r2SCAN+rVV10 gives Pm-3m PrCd(110)/P63/mmc CuScO2(11-20) a shortest film–substrate distance of 2.36 angstrom and an interface dipole of 1.01 eV. r2SCAN+rVV10 predicts that Pnnm CuSe2(010)/Pm-3m PrHg(100) has a shortest film–substrate distance of 2.56 angstrom. r2SCAN+rVV10 predicts that C2/m CuAl(001) on Amm2 KNbO3(010) has a shortest film–substrate distance of 1.75 angstrom and an interface dipole of -0.28 eV. r2SCAN+rVV10 predicts that P63/mmc Hf2S(0001)/Pnma Sr3SiO(010) has a shortest film–substrate distance of 1.97 angstrom and an interface dipole of 1.98 eV.